Ba2 Co1 La2 O12 Te2 (space group R$\bar{3}$, no. 148) by r2SCAN+U and HSE06 → electronic dielectric constant 3.95, ionic dielectric constant 12.9, refractive index (RI) 1.99, optical anisotropy Δn 0.077, electronic zero-frequency reflectivity R(0) 0.109, electronic dipole polarizability 31.0 Å³ per formula unit
O3 Se1 Y3 (space group R$\bar{3}$, no. 148) by r2SCAN → electronic dielectric constant 6.69, ionic dielectric constant 8.19, refractive index (RI) 2.59, optical anisotropy Δn 0.115, electronic zero-frequency reflectivity R(0) 0.196, electronic dipole polarizability 19.8 Å³ per formula unit
As2 Ba2 Mg1 (space group Cmc2$_{1}$, no. 36) by HSE06 → electronic dielectric constant 7.85, refractive index (RI) 2.80, optical anisotropy Δn 0.083, electronic zero-frequency reflectivity R(0) 0.225, electronic dipole polarizability 26.8 Å³ per formula unit
Ba3 O9 Pt1 Ru1 Y1 (space group C2/m, no. 12) by HSE06 → electronic dielectric constant 4.82, refractive index (RI) 2.19, optical anisotropy Δn 0.220, electronic zero-frequency reflectivity R(0) 0.140, electronic dipole polarizability 29.7 Å³ per formula unit
LaI3 (space group Cmcm) by r2SCAN and r2SCAN+rVV10 → electronic dielectric constant 5.05, ionic dielectric constant 4.10, refractive index (RI) 2.25, optical anisotropy Δn 0.237, electronic zero-frequency reflectivity R(0) 0.148, electronic dipole polarizability 21.4 Å³ per formula unit
As1 Cd1 In3 Te4 (space group P1, no. 1) by r2SCAN → electronic dielectric constant 9.26
Cd1 K2 O2 (space group Pbcn, no. 60) by r2SCAN → electronic dielectric constant 3.34, ionic dielectric constant 6.60, refractive index (RI) 1.83, optical anisotropy Δn 0.190, electronic zero-frequency reflectivity R(0) 0.086, electronic dipole polarizability 9.99 Å³ per formula unit
Nb2 Pt3 S8 (space group Pbam, no. 55) by r2SCAN → electronic dielectric constant 11.5, ionic dielectric constant 2.19, refractive index (RI) 3.39, optical anisotropy Δn 0.516, electronic zero-frequency reflectivity R(0) 0.296, electronic dipole polarizability 49.8 Å³ per formula unit
SrGa2(P2O7)2 (space group P-1) by r2SCAN → electronic dielectric constant 2.77, ionic dielectric constant 5.99, refractive index (RI) 1.66, optical anisotropy Δn 0.027, electronic zero-frequency reflectivity R(0) 0.062, electronic dipole polarizability 22.0 Å³ per formula unit
SrCa5O6 (space group C2/m) by HSE06 → electronic dielectric constant 3.35, refractive index (RI) 1.83, optical anisotropy Δn 0.001, electronic zero-frequency reflectivity R(0) 0.086, electronic dipole polarizability 18.1 Å³ per formula unit
B2 K2 S7 (space group C2/c, no. 15) by HSE06 → electronic dielectric constant 3.73, refractive index (RI) 1.93, optical anisotropy Δn 0.407, electronic zero-frequency reflectivity R(0) 0.101, electronic dipole polarizability 28.8 Å³ per formula unit
F1 Gd4 Na5 O16 Si4 (space group I$\bar{4}$, no. 82) by HSE06 → electronic dielectric constant 2.92, refractive index (RI) 1.71, optical anisotropy Δn 0.010, electronic zero-frequency reflectivity R(0) 0.069, electronic dipole polarizability 34.7 Å³ per formula unit
Ag3Ge5P6 (space group I-43m) by r2SCAN → electronic dielectric constant 15.7, ionic dielectric constant 2.34, refractive index (RI) 3.97, optical anisotropy Δn 0.000, electronic zero-frequency reflectivity R(0) 0.357, electronic dipole polarizability 55.1 Å³ per formula unit
dicesium trisulfide (space group Cmc2$_{1}$, no. 36) by HSE06 → electronic dielectric constant 3.52, refractive index (RI) 1.88, optical anisotropy Δn 0.185, electronic zero-frequency reflectivity R(0) 0.093, electronic dipole polarizability 18.2 Å³ per formula unit
Al2 Cr1 Cu1 S8 Ti2 (space group Cm, no. 8) by r2SCAN+U and HSE06 → electronic dielectric constant 7.46, ionic dielectric constant 4.79, refractive index (RI) 2.73, optical anisotropy Δn 0.096, electronic zero-frequency reflectivity R(0) 0.215, electronic dipole polarizability 41.7 Å³ per formula unit
Ba2 La2 Mn1 O12 W2 (space group R$\bar{3}$m, no. 166) by r2SCAN+U and HSE06 (remark: has imaginary modes) → electronic dielectric constant 4.54, refractive index (RI) 2.13, optical anisotropy Δn 0.105, electronic zero-frequency reflectivity R(0) 0.131, electronic dipole polarizability 33.4 Å³ per formula unit, highest infrared-active longitudinal optical mode frequency 851 1/cm
Mg2SnVO6 (space group P1) by r2SCAN+U and HSE06 → electronic dielectric constant 4.25, ionic dielectric constant 12.4, refractive index (RI) 2.06, optical anisotropy Δn 0.054, electronic zero-frequency reflectivity R(0) 0.120, electronic dipole polarizability 13.0 Å³ per formula unit
Hf2O(AsO4)2 (space group C2/m) by HSE06 → electronic dielectric constant 3.16, refractive index (RI) 1.78, optical anisotropy Δn 0.046, electronic zero-frequency reflectivity R(0) 0.079, electronic dipole polarizability 18.2 Å³ per formula unit
Lu2TiO5 (space group Cmcm) by r2SCAN (remark: has imaginary modes) → electronic dielectric constant 4.18, refractive index (RI) 2.04, optical anisotropy Δn 0.067, electronic zero-frequency reflectivity R(0) 0.118, electronic dipole polarizability 13.6 Å³ per formula unit, highest infrared-active longitudinal optical mode frequency 813 1/cm
F6 Na2 U1 (space group P$\bar{3}$, no. 147) by r2SCAN+U and HSE06 → electronic dielectric constant 2.29, ionic dielectric constant 8.45, refractive index (RI) 1.51, optical anisotropy Δn 0.000, electronic zero-frequency reflectivity R(0) 0.042, electronic dipole polarizability 8.25 Å³ per formula unit
Dy(SeO3)Cl (space group Pnma) by r2SCAN → electronic dielectric constant 3.19, ionic dielectric constant 5.14, refractive index (RI) 1.79, optical anisotropy Δn 0.100, electronic zero-frequency reflectivity R(0) 0.080, electronic dipole polarizability 11.2 Å³ per formula unit
Ag1 Ca1 S3 Y1 (space group C2/m, no. 12) by HSE06 → electronic dielectric constant 5.87, refractive index (RI) 2.42, optical anisotropy Δn 0.017, electronic zero-frequency reflectivity R(0) 0.173, electronic dipole polarizability 19.6 Å³ per formula unit
praseodymium oxysulphide (space group P$\bar{3}$m1, no. 164) by HSE06 → electronic dielectric constant 4.65, refractive index (RI) 2.16, optical anisotropy Δn 0.000, electronic zero-frequency reflectivity R(0) 0.134, electronic dipole polarizability 12.6 Å³ per formula unit
Ba9 O30 Sr1 Ti10 (space group P4, no. 75) by r2SCANh → electronic dielectric constant 5.12
B13 C2 Li1 (space group Imma, no. 74) by HSE06 → electronic dielectric constant 6.39, refractive index (RI) 2.53, optical anisotropy Δn 0.095, electronic zero-frequency reflectivity R(0) 0.187, electronic dipole polarizability 18.8 Å³ per formula unit
chalcopyrite CuBSe$_{2}$ by HSE06 → electronic dielectric constant 7.82, refractive index (RI) 2.80, optical anisotropy Δn 0.019, electronic zero-frequency reflectivity R(0) 0.224, electronic dipole polarizability 11.2 Å³ per formula unit
Ga2 Mg1 N4 Sn1 (space group I$\bar{4}$2m, no. 121) by HSE06 → electronic dielectric constant 5.35, refractive index (RI) 2.31, optical anisotropy Δn 0.037, electronic zero-frequency reflectivity R(0) 0.157, electronic dipole polarizability 14.2 Å³ per formula unit
Y2BeO4 (space group Pnma) by HSE06 → electronic dielectric constant 3.36, refractive index (RI) 1.83, optical anisotropy Δn 0.027, electronic zero-frequency reflectivity R(0) 0.086, electronic dipole polarizability 9.55 Å³ per formula unit
Ag4 Ba1 Se3 (space group Cmcm, no. 63) by r2SCAN → electronic dielectric constant 9.49, refractive index (RI) 3.08, optical anisotropy Δn 0.355, electronic zero-frequency reflectivity R(0) 0.260, electronic dipole polarizability 34.2 Å³ per formula unit, highest infrared-active longitudinal optical mode frequency 196 1/cm
CuAu-type InGaAs$_{2}$ by HSE06 → electronic dielectric constant 11.4, refractive index (RI) 3.38, optical anisotropy Δn 0.005, electronic zero-frequency reflectivity R(0) 0.295, electronic dipole polarizability 18.7 Å³ per formula unit
Zn2PtO4 (space group P4322) by r2SCAN → electronic dielectric constant 5.50, ionic dielectric constant 5.03, refractive index (RI) 2.35, optical anisotropy Δn 0.031, electronic zero-frequency reflectivity R(0) 0.162, electronic dipole polarizability 11.2 Å³ per formula unit
Ag2 F8 In1 Sr1 (space group P$\bar{1}$, no. 2) by r2SCAN shifted to the HSE06 gap → electronic dielectric constant 9.05, real part of the complex refractive index at 589 nm 1.50, birefringence in the long-wavelength limit 2.882, Δn at 589 nm 0.563, direct absorption edge (α = 1 μm⁻¹) 0.51 eV, calculated absorption threshold measured from the band-gap energy 0.10 eV